DFT results

| Crystal | Space group | Functional | Result |
|---|---|---|---|
| AlGa3N4 | Pm-3m | SevenNet-0 (machine-learned potential) | unit-cell volume 75.10 Å³; number of formula units Z 1 |
| rhombohedral Ca3NiTiO6 | R-3c, #167 | PBE+U | unit-cell volume (hexagonal axes, Z = 6) 806.5 Å³; volume per atom 12.22 Å³ |
| CdI2-type SiS2 | - | DFT (LDA) | unit-cell volume 52.17 Å³; number of atoms in the cell 3; volume per atom 17.39 Å³ |
| trigonal Bi2SbS3 | P-3m1, #164 | DFT-PBEsol | unit-cell volume (Z = 1) 140.4 Å³; volume per atom 23.40 Å³ |
| hexagonal IrZnIn2 | P63/mmc, #194 | MACE-MPA-0 (machine-learned potential) | unit-cell volume (8 atoms) 150.5 Å³ |
| pseudobrookite-type Sc2TiO5 | - | DFT-r2SCAN | unit-cell volume (Z = 4) 399.7 Å³ |
| wurtzite InN | P63mc | DFT-PBEsol | unit-cell volume 61.84 Å³; number of formula units Z 2 |
| monoclinic InSbTe2 | C2/m, #12 | SevenNet-0 (machine-learned potential) | unit-cell volume 270.2 Å³; number of formula units Z 2 |
| monoclinic VO(AsO4) | Cc, #9 | DFT-r2SCAN | unit-cell volume (Z = 4) 367.1 Å³ |
| trigonal Ta4Nb5 | P-3m1, #164 | DFT-HSE06 | unit-cell volume (Z = 1) 161.4 Å³; volume per atom 17.93 Å³ |
| trigonal HfTiS4 | P-3m1, #164 | PET-OMAD-S+D3(BJ) (machine-learned potential) | unit-cell volume 111.4 Å³; number of formula units Z 1; volume per atom 18.57 Å³ |
| monoclinic Cs4TeO5 | C2, #5 | DFT-r2SCAN | unit-cell volume (Z = 2) 486.8 Å³ |
| PdPtS2 | P-3m1 | DFT-r2SCAN | unit-cell volume (Z = 1) 66.50 Å³ |
| HfZrCSe | R3m | WC | unit-cell volume (hexagonal axes, Z = 3) 193.3 Å³ |
| rock-salt BaTe | Fm-3m | DFT-r2SCAN | unit-cell volume 352.5 Å³; number of atoms in the cell 8; volume per atom 44.06 Å³ |
| rhombohedral Mg2InNbO6 | R3, #146 | DFT-r2SCAN | unit-cell volume (hexagonal axes, Z = 3) 336.0 Å³; volume per atom 11.20 Å³ |
| skutterudite CoAs3 | - | SevenNet-0 (machine-learned potential) | unit-cell volume (Z = 8) 567.1 Å³ |
| Fe5Sn | P-3m1 | DFT-PBEsol | unit-cell volume 74.43 Å³; number of atoms in the cell 6 |
| orthorhombic LiHfNO | Pmmn, #59 | OFR2 | unit-cell volume (Z = 2) 83.93 Å³; volume per atom 10.49 Å³ |
| tetragonal Ta4Ir | I4/m, #87 | BEEF-vdW | unit-cell volume (10 atoms) 174.5 Å³ |
| monoclinic Ac4N2SeO2 | C2/m, #12 | DFT-r2SCAN | unit-cell volume (Z = 2) 448.3 Å³; volume per atom 24.91 Å³ |
| tetragonal La4YSe5 | I4/m, #87 | DFT-PBEsol | unit-cell volume 528.2 Å³; number of formula units Z 2 |
| monoclinic YSc2Te4 | C2/m, #12 | DFT-r2SCAN | unit-cell volume 433.4 Å³; number of formula units Z 2 |
| tetragonal Ca2Sc2Ge2O | I4/mmm, #139 | DFT-r2SCAN | unit-cell volume 288.4 Å³; number of atoms in the cell 14 |